Computed values

At the HSE06 hybrid DFT level, F on O's site next to N on O's site in cubic Y2O3 (space group Ia-3) shows a metastable transition level above valence band (+4/+3) of 0.86 eV, a metastable transition level below conduction band (+4/+3) of 4.80 eV, a metastable transition level above valence band (+3/+2) of 1.70 eV, a metastable transition level below conduction band (+3/+2) of 3.96 eV, a metastable transition level above valence band (+2/+1) of 1.29 eV and a metastable transition level below conduction band (+2/+1) of 4.37 eV.
According to HSE06 hybrid DFT, the Al_Zr-Mg_Zr associate in monoclinic ZrO2 has a metastable transition level above valence band (-2/-3) of 1.65 eV and a metastable transition level below conduction band (-2/-3) of 3.56 eV.
At the HSE06 hybrid DFT level, the C_N-Zr_Al associate in 2H-AlN shows a metastable transition level above valence band (+3/+2) of 0.26 eV and a metastable transition level below conduction band (+3/+2) of 5.34 eV.
At the HSE06 hybrid DFT level, O on As's site next to O on As's site in zinc-blende GaAs (space group F-43m) shows a metastable transition level above valence band (+2/+1) of 0.55 eV and a metastable transition level below conduction band (+2/+1) of 0.80 eV.
According to r2SCAN meta-GGA, the N_O-Sb_Sn associate in rutile SnO2 (space group P42/mnm) (remark: N_O–Sb_Sn(+6) may not be converged; the host may rearrange around N_O–Sb_Sn(+6)) has a metastable transition level above valence band (+6/+5) of 0.13 eV.
At the r2SCAN meta-GGA level, P on Si's site in alpha-quartz SiO2 (space group P3221) shows a metastable transition level above valence band (+1/0) of 5.41 eV and a metastable transition level above valence band (0/-1) of 4.83 eV.
According to HSE06 hybrid DFT, the V_O defect in sinoite (Si2N2O) has a metastable transition level above valence band (+2/+1) of 1.67 eV, a metastable transition level below conduction band (+2/+1) of 4.93 eV, a metastable transition level above valence band (+1/0) of 0.99 eV and a metastable transition level below conduction band (+1/0) of 5.62 eV.
According to r2SCAN meta-GGA, interstitial H next to interstitial H in h-BN (space group P63/mmc) has a metastable transition level above valence band (+1/0) of -0.41 eV and a metastable transition level above valence band (-1/-2) of 3.51 eV.